According to r2SCAN, harmonic, Ba2Sb2O7 (Imma) has a ratio of the lowest phonon gap's upper edge to its lower (1 if there is no gap) by r2SCAN of 1, a zero-point energy by r2SCAN of 60.3 meV per atom and a vibrational entropy at 298 K by r2SCAN of 244 J/(mol K).
According to r2SCAN+rVV10, harmonic, HfTi2B6 (P6/mmm) (element: Hf) has a ratio of the lowest phonon gap's upper edge to its lower (1 if there is no gap) by r2SCAN of 1.24, a zero-point energy by r2SCAN of 98.9 meV per atom, a vibrational entropy at 298 K by r2SCAN of 96.3 J/(mol K), a mean frequency of Hf's vibrations by r2SCAN of 178 cm⁻¹, a mean force constant of Hf by r2SCAN of 365 N/m and a root-mean-square displacement of Hf along one axis at 0 K by r2SCAN of 0.0238 Å.